Formula	Symmetry	Method	Remark	Result
rhombohedral Al$_4$C$_3$	No. 166	PBEsol	-	cell volume V (hexagonal axes, 21 atoms) 241.0 Å³
ZrTaCo$_2$H$_6$	No. 38	r²SCAN	-	cell volume V (20 atoms) 148.6 Å³
Cs$_2$PbO$_2$	No. 2	r²SCAN+rVV10	-	cell volume V 552.4 Å³; number of atoms in the cell 20
Ge$_8$SiC$_7$	No. 156	r²SCAN+rVV10	-	cell volume V 218.2 Å³; number of formula units Z 1
rock salt ZrN	-	LDA	-	cell volume V 93.01 Å³; number of atoms in the cell 8
FeNi	No. 187	PET-OMat-S (machine-learned potential)	-	cell volume V (Z = 1) 22.43 Å³
Cu2In2SnSb	P-4m2	RPBE	-	cell volume V 143.3 Å³; number of atoms in the cell 6; volume per atom 23.89 Å³
InHfF7	Amm2	HSE06	-	cell volume V 292.9 Å³; number of atoms in the cell 18
MnO	No. 119	r²SCAN+U	-	cell volume V 52.80 Å³; number of formula units Z 2
ReGe	No. 198	r²SCAN	-	cell volume V 117.6 Å³; number of formula units Z 4
Fe$_6$NiIr	No. 65	r²SCAN	-	cell volume V (Z = 2) 195.4 Å³
MgAs	No. 225	r²SCAN	-	cell volume V (8 atoms) 165.2 Å³
Mg$_3$Ir$_2$PdIn$_3$	No. 189	MS-PBEl	-	cell volume V (9 atoms) 159.0 Å³
half-Heusler HfPdSn	-	r²SCAN	-	cell volume V 252.1 Å³; number of atoms in the cell 12
LaIr2B2C	I4/mmm	r²SCAN	-	cell volume V (Z = 2) 157.6 Å³
La2FeRu3	R-3m	r²SCAN	-	cell volume V (hexagonal axes) 335.5 Å³; number of atoms in the cell 18; volume per atom 18.64 Å³
Fe3Pd4Ni	I4/mmm	MACE-MPA-0 (machine-learned potential)	-	cell volume V 221.6 Å³; number of formula units Z 2
AlGeSi$_6$	No. 146	PBEsol	-	cell volume V (hexagonal axes) 449.3 Å³; number of atoms in the cell 24
SiGe5	P21/m	PBEsol	-	cell volume V 269.1 Å³; number of atoms in the cell 12
SnGeSe2	Cm	MACE-MPA-0 (machine-learned potential)	doubtful: it relaxed to a cell whose proportions differ from the given one's by over 8%	cell volume V (8 atoms) 200.3 Å³
TiMo2CN2	Cm	r²SCAN	-	cell volume V (Z = 2) 119.8 Å³; volume per atom 9.984 Å³
Cu$_3$BiTe$_4$	No. 215	r²SCAN	-	cell volume V (8 atoms) 229.5 Å³
CoSi$_2$Al$_6$	No. 189	SevenNet-0 (machine-learned potential)	-	cell volume V (9 atoms) 138.1 Å³; volume per atom 15.35 Å³
Al$_4$AsP$_3$	No. 215	GFN1-xTB (tight binding)	-	cell volume V 171.4 Å³; number of formula units Z 1; volume per atom 21.43 Å³